Within r2SCAN+U, FeBi₂SbO₈ (Cmmm, #65) is found to have a mean atoms-in-molecules (AIM) basin volume for Bi of 14.8 Å³, a mean atoms-in-molecules (AIM) basin volume for Fe of 8.4 Å³, a mean atoms-in-molecules (AIM) basin volume for Sb of 9.6 Å³ and a mean atoms-in-molecules (AIM) basin volume for O of 13.8 Å³.
C₁₀H₁₂La₂O₁₆ (P2₁/c, #14) was studied in r2SCAN+rVV10, where its mean atoms-in-molecules (AIM) basin volume for La equals 17.5 Å³, its mean atoms-in-molecules (AIM) basin volume for H equals 4.5 Å³, its mean atoms-in-molecules (AIM) basin volume for C equals 5.9 Å³ and its mean atoms-in-molecules (AIM) basin volume for O equals 15.0 Å³.
PdRb₂IBr₃ (Amm2, #38) was studied in r2SCAN+rVV10, where its mean atoms-in-molecules (AIM) basin volume for Rb equals 28.0 Å³, its mean atoms-in-molecules (AIM) basin volume for Pd equals 24.8 Å³, its mean atoms-in-molecules (AIM) basin volume for I equals 48.7 Å³ and its mean atoms-in-molecules (AIM) basin volume for Br equals 38.4 Å³.
Ca₂P₂S₆ (C2/m, #12) was studied in r2SCAN+rVV10, where its mean atoms-in-molecules (AIM) basin volume for Ca equals 13.5 Å³, its mean atoms-in-molecules (AIM) basin volume for P equals 10.8 Å³ and its mean atoms-in-molecules (AIM) basin volume for S equals 32.2 Å³.
VGaSe₃ (P2₁/m, #11) was studied in r2SCAN+rVV10, where its mean atoms-in-molecules (AIM) basin volume for Ga equals 14.4 Å³, its mean atoms-in-molecules (AIM) basin volume for V equals 10.8 Å³ and its mean atoms-in-molecules (AIM) basin volume for Se equals 30.0 Å³.
C₆H₅IO (P2₁/c, #14) was studied in r2SCAN+rVV10, where its mean atoms-in-molecules (AIM) basin volume for C equals 11.3 Å³, its mean atoms-in-molecules (AIM) basin volume for H equals 6.3 Å³, its mean atoms-in-molecules (AIM) basin volume for O equals 15.2 Å³ and its mean atoms-in-molecules (AIM) basin volume for I equals 28.3 Å³.
Within r2SCAN+U, Cr₂Sr₃O₈ (P1̄, #2) is found to have a mean atoms-in-molecules (AIM) basin volume for Sr of 16.3 Å³, a mean atoms-in-molecules (AIM) basin volume for Cr of 7.4 Å³ and a mean atoms-in-molecules (AIM) basin volume for O of 14.6 Å³.
Ba4CaCl10 (R-3m) was studied in r2SCAN+rVV10, where its mean atoms-in-molecules (AIM) basin volume for Ba equals 26.2 Å³, its mean atoms-in-molecules (AIM) basin volume for Ca equals 14.2 Å³ and its mean atoms-in-molecules (AIM) basin volume for Cl equals 32.5 Å³.
Within r2SCAN, RhZnSn4 (I4/mcm) is found to have a mean atoms-in-molecules (AIM) basin volume for Rh of 19.6 Å³, a mean atoms-in-molecules (AIM) basin volume for Zn of 15.6 Å³ and a mean atoms-in-molecules (AIM) basin volume for Sn of 23.5 Å³.
Within r2SCAN+rVV10, C13H13NO2 (Cc) is found to have a mean atoms-in-molecules (AIM) basin volume for C of 8.9 Å³, a mean atoms-in-molecules (AIM) basin volume for H of 6.3 Å³, a mean atoms-in-molecules (AIM) basin volume for O of 16.5 Å³ and a mean atoms-in-molecules (AIM) basin volume for N of 11.0 Å³.
Within r2SCAN, Pd₇Co (I4/mmm, #139) is found to have a mean atoms-in-molecules (AIM) basin volume for Co of 10.9 Å³ and a mean atoms-in-molecules (AIM) basin volume for Pd of 15.1 Å³.
Within r2SCAN, InZr₂HfB (P4/mmm, #123) is found to have a mean atoms-in-molecules (AIM) basin volume for Hf of 17.2 Å³, a mean atoms-in-molecules (AIM) basin volume for Zr of 16.4 Å³, a mean atoms-in-molecules (AIM) basin volume for In of 32.5 Å³ and a mean atoms-in-molecules (AIM) basin volume for B of 16.9 Å³.
Within r2SCAN, AlGaRuNi (Pmmm, #47) is found to have a mean atoms-in-molecules (AIM) basin volume for Ni of 14.1 Å³, a mean atoms-in-molecules (AIM) basin volume for Ru of 19.6 Å³, a mean atoms-in-molecules (AIM) basin volume for Ga of 11.4 Å³ and a mean atoms-in-molecules (AIM) basin volume for Al of 5.3 Å³.
HfLa₄As₅ (I4, #79) was studied in r2SCAN+rVV10, where its mean atoms-in-molecules (AIM) basin volume for La equals 22.5 Å³, its mean atoms-in-molecules (AIM) basin volume for Hf equals 16.2 Å³ and its mean atoms-in-molecules (AIM) basin volume for As equals 33.0 Å³.
GaFeLa₄ (P1̄, #2) was studied in r2SCAN, where its mean atoms-in-molecules (AIM) basin volume for La equals 29.6 Å³, its mean atoms-in-molecules (AIM) basin volume for Fe equals 24.0 Å³ and its mean atoms-in-molecules (AIM) basin volume for Ga equals 35.3 Å³.
Within r2SCAN, AlAu₂La₆ (Immm, #71) is found to have a mean atoms-in-molecules (AIM) basin volume for La of 30.3 Å³, a mean atoms-in-molecules (AIM) basin volume for Au of 32.8 Å³ and a mean atoms-in-molecules (AIM) basin volume for Al of 38.7 Å³.
YSi (Cmcm, #63) was studied in r2SCAN, where its mean atoms-in-molecules (AIM) basin volume for Y equals 17.1 Å³ and its mean atoms-in-molecules (AIM) basin volume for Si equals 26.6 Å³.
Within r2SCAN+rVV10, (NO2)BF4 (P21/c) is found to have a mean atoms-in-molecules (AIM) basin volume for B of 1.0 Å³, a mean atoms-in-molecules (AIM) basin volume for N of 6.0 Å³, a mean atoms-in-molecules (AIM) basin volume for O of 13.1 Å³ and a mean atoms-in-molecules (AIM) basin volume for F of 15.2 Å³.
Tl₄SeS₂ (Cmcm, #63) was studied in r2SCAN+rVV10, where its mean atoms-in-molecules (AIM) basin volume for Tl equals 29.0 Å³, its mean atoms-in-molecules (AIM) basin volume for Se equals 32.0 Å³ and its mean atoms-in-molecules (AIM) basin volume for S equals 28.6 Å³.
Within r2SCAN, Au₂PdMg₃Sc₃ (P6̄2m, #189) is found to have a mean atoms-in-molecules (AIM) basin volume for Sc of 12.7 Å³, a mean atoms-in-molecules (AIM) basin volume for Mg of 6.9 Å³, a mean atoms-in-molecules (AIM) basin volume for Pd of 41.1 Å³ and a mean atoms-in-molecules (AIM) basin volume for Au of 39.0 Å³.
Within r2SCAN, InPtLa (P6̄2m, #189) is found to have a mean atoms-in-molecules (AIM) basin volume for La of 21.8 Å³, a mean atoms-in-molecules (AIM) basin volume for Pt of 27.8 Å³ and a mean atoms-in-molecules (AIM) basin volume for In of 22.4 Å³.
Au₃CaSr (Cmcm, #63) was studied in r2SCAN, where its mean atoms-in-molecules (AIM) basin volume for Sr equals 19.1 Å³, its mean atoms-in-molecules (AIM) basin volume for Ca equals 14.5 Å³ and its mean atoms-in-molecules (AIM) basin volume for Au equals 31.4 Å³.
Within r2SCAN, La2NpN4 (Pbam) is found to have a mean atoms-in-molecules (AIM) basin volume for La of 19.2 Å³, a mean atoms-in-molecules (AIM) basin volume for Np of 15.3 Å³ and a mean atoms-in-molecules (AIM) basin volume for N of 14.6 Å³.
C₆H₄AgN₅ (P1̄, #2) was studied in r2SCAN+rVV10, where its mean atoms-in-molecules (AIM) basin volume for Ag equals 22.0 Å³, its mean atoms-in-molecules (AIM) basin volume for C equals 9.2 Å³, its mean atoms-in-molecules (AIM) basin volume for N equals 12.5 Å³ and its mean atoms-in-molecules (AIM) basin volume for H equals 6.3 Å³.
Within r2SCAN, RhMo₄Ta₅ (P4/mmm, #123) is found to have a mean atoms-in-molecules (AIM) basin volume for Ta of 15.1 Å³, a mean atoms-in-molecules (AIM) basin volume for Mo of 17.6 Å³ and a mean atoms-in-molecules (AIM) basin volume for Rh of 18.9 Å³.
Al₂Cu₃Zr₃ (P6̄2m, #189) was studied in r2SCAN, where its mean atoms-in-molecules (AIM) basin volume for Zr equals 16.5 Å³, its mean atoms-in-molecules (AIM) basin volume for Cu equals 20.3 Å³ and its mean atoms-in-molecules (AIM) basin volume for Al equals 13.3 Å³.
Within r2SCAN+rVV10, Be₂TlKCl₆ (C2/c, #15) is found to have a mean atoms-in-molecules (AIM) basin volume for K of 21.2 Å³, a mean atoms-in-molecules (AIM) basin volume for Tl of 31.5 Å³, a mean atoms-in-molecules (AIM) basin volume for Be of 2.0 Å³ and a mean atoms-in-molecules (AIM) basin volume for Cl of 34.8 Å³.
Al₂CuCo₃Hf₂ (P3m1, #156) was studied in r2SCAN, where its mean atoms-in-molecules (AIM) basin volume for Hf equals 13.7 Å³, its mean atoms-in-molecules (AIM) basin volume for Co equals 18.0 Å³, its mean atoms-in-molecules (AIM) basin volume for Cu equals 17.6 Å³ and its mean atoms-in-molecules (AIM) basin volume for Al equals 8.8 Å³.
Within r2SCAN+U+rVV10, VCu₂Rb₃Cl₉ (P3̄m1, #164) is found to have a mean atoms-in-molecules (AIM) basin volume for Rb of 25.6 Å³, a mean atoms-in-molecules (AIM) basin volume for Cu of 11.1 Å³, a mean atoms-in-molecules (AIM) basin volume for V of 9.4 Å³ and a mean atoms-in-molecules (AIM) basin volume for Cl of 26.9 Å³.
InPt₂Ba (P6₃/mmc, #194) was studied in r2SCAN, where its mean atoms-in-molecules (AIM) basin volume for Ba equals 28.5 Å³, its mean atoms-in-molecules (AIM) basin volume for Pt equals 27.0 Å³ and its mean atoms-in-molecules (AIM) basin volume for In equals 21.7 Å³.
PrMnSi (P4/nmm) was studied in r2SCAN, where its mean atoms-in-molecules (AIM) basin volume for Pr equals 24.0 Å³, its mean atoms-in-molecules (AIM) basin volume for Mn equals 14.2 Å³ and its mean atoms-in-molecules (AIM) basin volume for Si equals 26.0 Å³.
Within r2SCAN, NbTi₂Se₄ (C2/m, #12) is found to have a mean atoms-in-molecules (AIM) basin volume for Ti of 10.4 Å³, a mean atoms-in-molecules (AIM) basin volume for Nb of 15.4 Å³ and a mean atoms-in-molecules (AIM) basin volume for Se of 26.5 Å³.